ZnCN2 (space group R-3m)
functional: DFT-r2SCAN
bulk elastic modulus: 124 GPa

Fe2AlVO6 (space group R3)
functional: DFT-HSE06
E_form: -2.3 eV per atom